Simulation summary

| crystal | space group | case | method | remark | ΔH_f (E_F = E_VBM + E_g/2) [eV] |
|---|---|---|---|---|---|
| BiZnO3 | R3 | interstitial H, in equilibrium with the phases into which the crystal would decompose | r2SCAN with HSE06 band edges | further charges may be stable | 0.45 |
| monoclinic ZrO2 | P21/c | Ag on Zr's site, in the growth that favours it most | r2SCAN with HSE06 band edges | - | 2.40 |
| tetragonal ordered CdGe₀.₅Si₀.₅P₂ | I4̄ | Sb dopant on a Ge site, at the defect's most favorable μ limit | r2SCAN with HSE06 band edges | - | 1.23 |
| triclinic C₂₈H₁₆Cu₂FeN₁₂ | P1̄ | vacant H site, Wyckoff position 2i (0.17, 0.49, 0.91), chemical potentials set by the decomposition products | r2SCAN+rVV10 with HSE06 band edges | - | 1.91 |